{"compound": "zircon-type thulium orthophosphate", "system": "holes", "method": "r²SCAN + spin-orbit coupling", "(PF/τ)_max (300 K) [×10¹⁰ W/(m K² s)]": 14, "(PF/τ)_max (600 K) [×10¹⁰ W/(m K² s)]": 44, "(PF/τ)_max (900 K) [×10¹⁰ W/(m K² s)]": 62}
{"compound": "TlPO3", "space_group": "P21/c", "system": "electrons", "method": "r²SCAN + spin-orbit coupling", "(PF/τ)_max (300 K) [×10¹⁰ W/(m K² s)]": 6.7, "(PF/τ)_max (600 K) [×10¹⁰ W/(m K² s)]": 14, "(PF/τ)_max (900 K) [×10¹⁰ W/(m K² s)]": 21}
{"compound": "O14P4Rh2Sr", "space_group": "P-1", "system": "electrons", "method": "r²SCAN + spin-orbit coupling", "(PF/τ)_max (300 K) [×10¹⁰ W/(m K² s)]": 15, "(PF/τ)_max (600 K) [×10¹⁰ W/(m K² s)]": 29, "(PF/τ)_max (900 K) [×10¹⁰ W/(m K² s)]": 32}
{"compound": "AlNb3O24P6", "space_group": "R3", "system": "holes", "method": "r²SCAN + spin-orbit coupling", "remark": "The holes are so heavy that they may hop rather than move in bands, which the calculation assumes", "(PF/τ)_max (300 K) [×10¹⁰ W/(m K² s)]": 6.0, "(PF/τ)_max (600 K) [×10¹⁰ W/(m K² s)]": 6.7, "(PF/τ)_max (900 K) [×10¹⁰ W/(m K² s)]": 6.0}
{"compound": "ClO4Sb3", "space_group": "P2/c", "system": "holes", "method": "HSE06 + spin-orbit coupling", "(PF/τ)_max (300 K) [×10¹⁰ W/(m K² s)]": 15, "(PF/τ)_max (600 K) [×10¹⁰ W/(m K² s)]": 27, "(PF/τ)_max (900 K) [×10¹⁰ W/(m K² s)]": 33}
{"compound": "As2Ba2Mg", "space_group": "Cmc21", "system": "holes", "method": "HSE06 + spin-orbit coupling", "maximum PF/τ at 300 K with a Seebeck coefficient of at least 100 μV/K in magnitude [×10¹⁰ W/(m K² s)]": 4.3}
{"compound": "cubic strontium chloride", "system": "electrons", "method": "r²SCAN + spin-orbit coupling", "(PF/τ)_max (300 K) [×10¹⁰ W/(m K² s)]": 13, "(PF/τ)_max (600 K) [×10¹⁰ W/(m K² s)]": 35, "(PF/τ)_max (900 K) [×10¹⁰ W/(m K² s)]": 59}
{"compound": "AgBi2CuO2Se2", "space_group": "P-4m2", "system": "electrons", "method": "r²SCAN + spin-orbit coupling", "remark": "The undoped crystal's own electrons and holes change the coefficient by 10 μV/K or more up to 10¹⁸ per cm³ at 600 K and up to 10¹⁹ at 900 K, and the second set's often at heavier doping and lower temperature too. Those values hang on the gap, and on giving electrons and holes the same relaxation time. r2SCAN usually makes a gap too narrow. HSE06 gives these bands a gap of 0.83 eV", "maximum PF/τ at 300 K with a Seebeck coefficient of at least 100 μV/K in magnitude [×10¹⁰ W/(m K² s)]": 2.6, "maximum PF/τ at 600 K with a Seebeck coefficient of at least 100 μV/K in magnitude [×10¹⁰ W/(m K² s)]": 9.5, "maximum PF/τ at 900 K with a Seebeck coefficient of at least 100 μV/K in magnitude [×10¹⁰ W/(m K² s)]": 23}
{"compound": "sulvanite copper niobium selenide", "system": "holes", "method": "HSE06 + spin-orbit coupling", "(PF/τ)_max (300 K) [×10¹⁰ W/(m K² s)]": 12, "(PF/τ)_max (600 K) [×10¹⁰ W/(m K² s)]": 33, "(PF/τ)_max (900 K) [×10¹⁰ W/(m K² s)]": 51}
{"compound": "C4H14CaN2O7", "space_group": "P-1", "system": "electrons", "method": "r²SCAN + spin-orbit coupling", "(PF/τ)_max (300 K) [×10¹⁰ W/(m K² s)]": 5.9, "(PF/τ)_max (600 K) [×10¹⁰ W/(m K² s)]": 8.4, "(PF/τ)_max (900 K) [×10¹⁰ W/(m K² s)]": 9.4}
{"compound": "Engel's salt (KMgH9C2O10)", "system": "holes", "method": "HSE06 + spin-orbit coupling", "remark": "The holes are so heavy that they may hop rather than move in bands, which the calculation assumes", "(PF/τ)_max (300 K) [×10¹⁰ W/(m K² s)]": 4.4, "(PF/τ)_max (600 K) [×10¹⁰ W/(m K² s)]": 2.8, "(PF/τ)_max (900 K) [×10¹⁰ W/(m K² s)]": 2.2}
{"compound": "RhAs2 (rhodium diarsenide)", "space_group": "P21/c", "system": "electrons", "method": "HSE06 + spin-orbit coupling", "(PF/τ)_max (300 K) [×10¹⁰ W/(m K² s)]": 41, "(PF/τ)_max (600 K) [×10¹⁰ W/(m K² s)]": 93, "(PF/τ)_max (900 K) [×10¹⁰ W/(m K² s)]": 130}
{"compound": "MgN2Ti", "space_group": "Pnma", "system": "electrons", "method": "r²SCAN + spin-orbit coupling", "remark": "The undoped crystal's own electrons and holes change the coefficient by 10 μV/K or more up to 10¹⁸ per cm³ at 900 K, and the second set's often at heavier doping and lower temperature too. Those values hang on the gap, and on giving electrons and holes the same relaxation time. r2SCAN usually makes a gap too narrow. HSE06 gives these bands a gap of 1.65 eV", "(PF/τ)_max (300 K) [×10¹⁰ W/(m K² s)]": 6.5, "(PF/τ)_max (600 K) [×10¹⁰ W/(m K² s)]": 16, "(PF/τ)_max (900 K) [×10¹⁰ W/(m K² s)]": 27}
{"compound": "SrCu2SiSe4", "space_group": "I222", "system": "electrons", "method": "HSE06 + spin-orbit coupling", "maximum PF/τ at 600 K with a Seebeck coefficient of at least 100 μV/K in magnitude [×10¹⁰ W/(m K² s)]": 6.9, "maximum PF/τ at 900 K with a Seebeck coefficient of at least 100 μV/K in magnitude [×10¹⁰ W/(m K² s)]": 16}
{"compound": "alpha-TiNI", "space_group": "Pmmn", "system": "electrons", "method": "r²SCAN + spin-orbit coupling", "remark": "The undoped crystal's own electrons and holes change the coefficient by 10 μV/K or more up to 10¹⁹ per cm³ at 300 K, up to 10²⁰ at 600 K and up to 10²⁰ at 900 K, and the second set's often at heavier doping and lower temperature too. Those values, of which some even have their sign reversed, hang on the gap, and on giving electrons and holes the same relaxation time. r2SCAN usually makes a gap too narrow. HSE06 gives these bands a gap of 0.47 eV", "(PF/τ)_max (300 K) [×10¹⁰ W/(m K² s)]": 4.3, "(PF/τ)_max (600 K) [×10¹⁰ W/(m K² s)]": 7.0, "(PF/τ)_max (900 K) [×10¹⁰ W/(m K² s)]": 8.5}
{"compound": "Mo2RuSe4", "space_group": "P-1", "system": "electrons", "method": "HSE06 + spin-orbit coupling", "(PF/τ)_max (300 K) [×10¹⁰ W/(m K² s)]": 7.1, "(PF/τ)_max (600 K) [×10¹⁰ W/(m K² s)]": 18, "(PF/τ)_max (900 K) [×10¹⁰ W/(m K² s)]": 24}